compound	symmetry	method	remark	result
ZrMnZn3Hg	R3m	DFT-PBEsol	another spin order may be lower	total magnetic moment 1.21 μB per formula unit
UNiBi2	P4/nmm	AM05	not the ground state	magnetic moment per formula unit 1.79 μB
TiVMo2O6	R3	DFT-PBEsol	doubtful; other calculations of this phase find no net moment	magnetic moment 0.89 μB per formula unit
KAsTe	R-3m	DFT-r2SCAN	-	net magnetic moment per formula unit 0.00 μB
La3MgS4	R-3m	DFT-r2SCAN	-	total magnetic moment per formula unit 0.00 μB
Rb4HgP2	R-3m	r2SCAN+rVV10	-	magnetic moment 0.00 μB per formula unit
Bi4TeS5	P2/m	r2SCAN+rVV10	-	net magnetic moment 0.00 μB/formula unit
AgVAs2S6	P1	r2SCAN+rVV10	-	total magnetic moment 2.0 μB per formula unit
Y5AgTe4	I4/m	r2SCAN+rVV10	-	net magnetic moment per formula unit 0.00 μB
Bi2CdSe3Cl2	C2/m	DFT-r2SCAN	-	magnetic moment per formula unit 0.00 μB
monoclinic manganese metavanadate	-	DFT-PBEsol	-	net moment 5.00 μB per formula unit
Mg2B	P-3m1	DFT-r2SCAN	-	net moment 0.00 μB per formula unit
Ta2MoPd9	P4/mmm	DFT-r2SCAN	another spin order may be lower	net moment 4.16 μB per formula unit
FeRh2In	P4/mmm	N12	other calculations of this phase find no net moment	net magnetic moment 4.11 μB/formula unit
HfFeCo3Ni3	P4mm	DFT-PBE	another spin order may be lower	net moment 7.85 μB/formula unit
MnNi7	Cmmm	DFT-r2SCAN	another spin order may be lower	total magnetic moment per formula unit 8.28 μB
LiLuOF2	Pnma	DFT-r2SCAN	-	net magnetic moment 0.00 μB per formula unit
Rb2NiF4	I4/mmm	DFT-r2SCAN	-	total magnetic moment 0.00 μB per formula unit
CrSeI	Pmmn	r2SCAN+rVV10	the magnetic order is undecided	total spin moment 3.0 μB per formula unit
L12 Fe3Ga	-	DFT-HSE06	-	magnetic moment 7.93 μB per formula unit
Sc2HCl2	C2/m	DFT-r2SCAN	the magnetic order is undecided	magnetic moment 0.68 μB per formula unit
Sc6FeInTe	P-6	DFT-PBEsol	-	total magnetic moment per formula unit 0.00 μB
CrTaC2	P4/mmm	DFT-PBE	another spin order may be lower	total spin moment per formula unit 2.30 μB
vanadium oxydifluoride	P21/c	r2SCAN+U	-	total magnetic moment per formula unit 0.00 μB
Pt8Co2ZnHg	I4/mmm	DFT (LDA)	another spin order may be lower	net magnetic moment 5.25 μB/formula unit
CaPrCo2O6	R32	DFT-r2SCAN	4f moments left out	magnetic moment 3.54 μB/formula unit
Mn9Co4Ga11	C2/m	DFT-r2SCAN	the magnetic order is undecided	magnetic moment 0.09 μB per formula unit
Zr2Al5Si	P4/mmm	DFT-r2SCAN	-	total spin moment per formula unit 0.00 μB
CaNi3Sn2	P-62m	DFT-r2SCAN	-	magnetic moment per formula unit 0.00 μB
BaC	C2/m	DFT-r2SCAN	-	total spin moment 0.00 μB per formula unit
MnGaGe	P4/nmm	DFT-r2SCAN	-	total spin moment per formula unit 0.00 μB
Li4SrGa	Pmma	DFT-r2SCAN	the magnetic order is undecided	total spin moment per formula unit 0.42 μB